First-principles data

Q: What does DFT (PBE) give for tetragonal Ca2 Hf1 O6 Zr1 in P4mm?
A: The unit cell volume is 142.8 Å³, the number of atoms in the cell is 10 and the volume per atom is 14.28 Å³.

Task: estimate the DFT (PBE) result for orthorhombic Nb1 O10 Ta2 V1 in Amm2.
Answer: unit cell volume (Z = 2) 468.6 Å³

Q: What does hybrid DFT (HSE06) give for MgPb4SSe4 in I4/m?
A: The unit cell volume (20 atoms) is 544.3 Å³.

Q: What does PET-OMAD-S (machine-learned potential) give for orthorhombic Al1 Ca1 Zn1 in Imma?
A: The unit cell volume (Z = 4) is 238.5 Å³ and the volume per atom is 19.87 Å³.

Task: estimate the hybrid DFT (HSE06) result for tetragonal K1 La1 Na1 Nb1 O5 in P4/nmm.
Answer: unit cell volume (18 atoms) 278.6 Å³ and volume per atom 15.48 Å³

Task: estimate the DFT (PBEsol) result for Mg2STe in P3m1.
Answer: unit cell volume 220.3 Å³ and number of formula units Z 2

Q: What does PET-OMAD-S (machine-learned potential) give for rhombohedral Al3 As3 In2 P2 in R3m?
A: The unit cell volume (hexagonal axes) is 716.1 Å³ and the number of formula units Z is 3.

Q: What does DFT (r2SCAN) give for tetragonal Mn3 Zn1 in P4/mmm?
A: The unit cell volume (4 atoms) is 58.00 Å³ and the volume per atom is 14.50 Å³.

Task: estimate the DFT (PBEsol) result for tetragonal Hg2 In1 Li1 Te4 in I-42m.
Answer: unit cell volume 533.8 Å³, number of formula units Z 2 and volume per atom 33.36 Å³

Task: estimate the vdW-DF2 result for rhombohedral Li2 Nb1 O6 Ta1 in R3.
Answer: unit cell volume (hexagonal axes) 359.4 Å³, number of formula units Z 3 and volume per atom 11.98 Å³

Q: What does r2SCAN+D3(BJ) give for wurtzite BP?
A: The unit cell volume is 45.98 Å³ and the number of formula units Z is 2.

Q: What does DFT (r2SCAN) give for tetragonal Ge1 La1 Rh1 in P4/nmm?
A: The unit cell volume is 132.2 Å³ and the number of formula units Z is 2.